{"formula": "Ag₃V₂F₁₄", "sg": "R-3", "xc": "r2SCAN+U", "volume of the conventional unit cell (hexagonal axes, 57 atoms) [Å³]": 930.2}
{"formula": "ZnSbI", "sg": "P2₁/m", "xc": "MACE-MPA-0+D3(BJ) (machine-learned potential)", "unit cell volume [Å³]": 197.6, "number of formula units Z": 2, "volume per atom [Å³]": 32.93}